{"formula": "rhombohedral InGaPSb", "sg": "#160", "xc": "GGA-PBEsol", "cell volume (hexagonal axes) [Å³]": 324.8, "number of formula units Z": 3}
{"formula": "monoclinic SrN3I", "sg": "#11", "xc": "r²SCAN+D3(BJ)", "unit-cell volume [Å³]": 202.5, "number of formula units Z": 2, "volume per atom [Å³]": 20.25}
{"formula": "orthorhombic GaAl3BAs5", "sg": "#44", "xc": "PET-MAD-S 1.6 (machine-learned potential)", "volume of the unit cell [Å³]": 419.3, "number of formula units Z": 2}
{"formula": "hcp Co", "sg": "#194", "xc": "GGA-PBE", "cell volume V [Å³]": 21.67, "number of atoms in the cell": 2, "volume per atom [Å³]": 10.83}
{"formula": "cubic LiTiPdTl", "sg": "#216", "xc": "SCAN", "cell volume [Å³]": 254.1, "number of atoms in the cell": 16}
{"formula": "tetragonal Ti2Ag", "sg": "#139", "xc": "GGA-PBE", "unit cell volume (Z = 2) [Å³]": 104.3}
{"formula": "monoclinic Bi5Se2S3I5", "sg": "#8", "xc": "r²SCAN+D4", "cell volume [Å³]": 1057, "number of formula units Z": 2}
{"formula": "wurtzite GaP", "xc": "GFN1-xTB (tight binding)", "unit cell volume [Å³]": 90.13, "number of formula units Z": 2}
{"formula": "cubic LiTaOsGe", "sg": "#216", "xc": "mBEEF", "volume of the conventional unit cell (Z = 4) [Å³]": 220.6, "volume per atom [Å³]": 13.79}
{"formula": "tetragonal Au3Sb", "sg": "#139", "xc": "GGA-PBEsol", "unit cell volume [Å³]": 150.6, "number of formula units Z": 2, "volume per atom [Å³]": 18.83}
{"formula": "monoclinic BiHfSe", "sg": "#12", "xc": "r²SCAN+rVV10", "cell volume (Z = 4) [Å³]": 310.3, "volume per atom [Å³]": 25.86}
{"formula": "monoclinic W3MoSe6Te2", "sg": "#6", "xc": "r²SCAN+D3(BJ)", "volume of the unit cell [Å³]": 262.5, "number of atoms in the cell": 12, "volume per atom [Å³]": 21.87}